Simulation summary

* Al6BAs7 (R3m): r2SCAN (remark: without LO-TO splitting) maximum zone-center phonon frequency (no LO-TO splitting) 630 cm^-1
* Ca2MnTe3 (Cmcm): r2SCAN+rVV10 (remark: has imaginary modes; without LO-TO splitting) maximum zone-center phonon frequency (no LO-TO splitting) 225 cm^-1
* CoIr2PdGe4 (Pm): PET-OMat-S (machine-learned potential) (remark: without LO-TO splitting) maximum zone-center phonon frequency (no LO-TO splitting) 266 cm^-1
* BaCaZnBi2 (Cmc21), +1.5% biaxial strain in the (001) plane: PBEsol (remark: without LO-TO splitting) maximum zone-center phonon frequency (no LO-TO splitting) 215 cm^-1
* Zn3S2Se (P63mc), pressurized to 8 GPa: PBEsol (remark: without LO-TO splitting) maximum zone-center phonon frequency (no LO-TO splitting) 378 cm^-1
* Sc2HfP2 (Immm): r2SCAN (remark: without LO-TO splitting) maximum zone-center phonon frequency (no LO-TO splitting) 386 cm^-1
* Zr5GaSn3 (P63/mcm): r2SCAN (remark: without LO-TO splitting) maximum zone-center phonon frequency (no LO-TO splitting) 247 cm^-1
* HfRuIrAl (F-43m): r2SCAN (remark: without LO-TO splitting) maximum zone-center phonon frequency (no LO-TO splitting) 286 cm^-1
* SeO2 (Cc): r2SCAN+rVV10 (remark: without LO-TO splitting) maximum zone-center phonon frequency (no LO-TO splitting) 958 cm^-1
* copper cyanide (P6mm), in the unit cell of AuCN: optB88-vdW (remark: without LO-TO splitting) maximum zone-center phonon frequency (no LO-TO splitting) 2080 cm^-1
* SbTeSe (C2/m): r2SCAN+rVV10 (remark: without LO-TO splitting) maximum zone-center phonon frequency (no LO-TO splitting) 228 cm^-1
* Rh2CuPb (Fm-3m): r2SCAN (remark: without LO-TO splitting) maximum zone-center phonon frequency (no LO-TO splitting) 183 cm^-1
* PbSn4Te5 (R-3m): PET-MAD-S 1.6 (machine-learned potential) (remark: without LO-TO splitting) maximum zone-center phonon frequency (no LO-TO splitting) 136 cm^-1
* Ag2Sc2SnS6 (C2/m): r2SCAN (remark: without LO-TO splitting) maximum zone-center phonon frequency (no LO-TO splitting) 326 cm^-1
* aluminum orthoarsenate (F-43m): r2SCAN (remark: without LO-TO splitting) maximum zone-center phonon frequency (no LO-TO splitting) 1107 cm^-1
* B2Sc3N5 (R3m): r2SCAN (remark: without LO-TO splitting) maximum zone-center phonon frequency (no LO-TO splitting) 1148 cm^-1